{"compound": "MgSb2O4", "space_group": "P42/mbc", "system": "N on O's site, site 8g at 0.18 0.68 0.25", "method": "r2SCAN with HSE06 band edges", "unpaired electron number in the q = +2 state": 1, "unpaired electron number in the q = +1 state": 0.00, "unpaired electron number in the q = 0 state": 1, "unpaired electron number in the q = -1 state": 0.00}
{"compound": "β-AgAlO2", "system": "nitrogen incorporated on the oxygen sublattice (N_{O}), Wyckoff site 4a, x = 0.12, y = 0.17, z = 0.44", "method": "r2SCAN with HSE06 band edges", "unpaired electron number in the q = 0 state": 1, "unpaired electron number in the q = -1 state": 0.00}
{"compound": "Sb2(SO4)3", "space_group": "P2_1/c, #14", "system": "oxygen self-interstitial (O_{i})", "method": "r2SCAN with HSE06 band edges", "unpaired electron number in the q = +2 state": 0.00, "unpaired electron number in the q = -1 state": 1, "unpaired electron number in the q = -2 state": 0.00}
{"compound": "β-Si3N4", "system": "palladium in an interstitial position (Pd_{i})", "method": "r2SCAN with HSE06 band edges", "unpaired electron number in the q = +2 state": 2, "unpaired electron number in the q = +1 state": 1, "unpaired electron number in the q = 0 state": 0.00, "unpaired electron number in the q = -1 state": 1, "unpaired electron number in the q = -2 state": 0.00}
{"compound": "AgCd2AlTe4", "space_group": "I-42m, #121", "system": "vacant cadmium site (Va_{Cd})", "method": "r2SCAN+rVV10 with HSE06 band edges", "remark": "further charges may be stable", "unpaired electron number in the q = 0 state": 0.00, "unpaired electron number in the q = -1 state": 1, "unpaired electron number in the q = -2 state": 0.00}
{"compound": "ZnGa2O4", "space_group": "Imma, #74", "system": "lithium incorporated on the zinc sublattice (Li_{Zn})", "method": "r2SCAN with HSE06 band edges", "remark": "further charges may be stable", "unpaired electron number in the q = 0 state": 1, "unpaired electron number in the q = -1 state": 0.00}
{"compound": "wurtz-stannite AgCd2GaS4", "system": "cadmium on the gallium site (Cd_{Ga})", "method": "r2SCAN with HSE06 band edges", "unpaired electron number in the q = 0 state": 1, "unpaired electron number in the q = -1 state": 0.00}
{"compound": "trirutile MgTa2O6", "system": "tantalum on the magnesium site (Ta_{Mg})", "method": "r2SCAN with HSE06 band edges", "remark": "further charges may be stable", "unpaired electron number in the q = +3 state": 0.00, "unpaired electron number in the q = +2 state": 1, "unpaired electron number in the q = +1 state": 0.00}
{"compound": "Mg2Al2Se5", "space_group": "P-3m1, #164", "system": "vacant magnesium site (Va_{Mg})", "method": "r2SCAN+rVV10 with HSE06 band edges", "unpaired electron number in the q = -1 state": 1, "unpaired electron number in the q = -2 state": 0.00}
{"compound": "WO2Cl2", "space_group": "Pmc21", "system": "N on O's site, site 2a at 0 0.49 0.48", "method": "r2SCAN+rVV10 with HSE06 band edges", "unpaired electron number in the q = +3 state": 0.00, "unpaired electron number in the q = +2 state": 1, "unpaired electron number in the q = 0 state": 1, "unpaired electron number in the q = -1 state": 0.00}
{"compound": "kesterite Cu2ZnGeS4", "space_group": "I-4, #82", "system": "antimony incorporated on the germanium sublattice (Sb_{Ge})", "method": "r2SCAN with HSE06 band edges", "unpaired electron number in the q = +1 state": 0.00, "unpaired electron number in the q = 0 state": 1, "unpaired electron number in the q = -1 state": 0.00}
{"compound": "Li2O", "space_group": "Fm-3m", "system": "Na on Li's site", "method": "r2SCAN with HSE06 band edges", "unpaired electron number in the q = +1 state": 1, "unpaired electron number in the q = 0 state": 0.00}
{"compound": "BaPd2S4", "space_group": "P2_1/m, #11", "system": "vacant palladium site (Va_{Pd}), 2e Wyckoff site, (x, y, z) = (0.52, 0.25, 0.01)", "method": "r2SCAN with HSE06 band edges", "remark": "further charges may be stable", "unpaired electron number in the q = +2 state": 0.00, "unpaired electron number in the q = +1 state": 1, "unpaired electron number in the q = -1 state": 1, "unpaired electron number in the q = -2 state": 0.00}
{"compound": "TiNb3O6", "space_group": "R-3, #148", "system": "vacant oxygen site (Va_{O}), site (0.03, 0.21, 0.67), multiplicity 18, Wyckoff letter f", "method": "r2SCAN with HSE06 band edges", "unpaired electron number in the q = +1 state": 1, "unpaired electron number in the q = 0 state": 0.00}
{"compound": "Ba3Sb2S7", "space_group": "C2/c, #15", "system": "vacant barium site (Va_{Ba}), site (0.13, 0.26, 0.44), multiplicity 8, Wyckoff letter f", "method": "r2SCAN+rVV10 with HSE06 band edges", "remark": "further charges may be stable", "unpaired electron number in the q = +3 state": 1, "unpaired electron number in the q = +2 state": 0.00, "unpaired electron number in the q = +1 state": 1, "unpaired electron number in the q = 0 state": 0.00, "unpaired electron number in the q = -2 state": 0.00}
{"compound": "Sr3ScP3", "space_group": "P2_1/c, #14", "system": "zirconium incorporated on the scandium sublattice (Zr_{Sc})", "method": "r2SCAN+rVV10 with HSE06 band edges", "unpaired electron number in the q = +1 state": 0.00, "unpaired electron number in the q = 0 state": 1}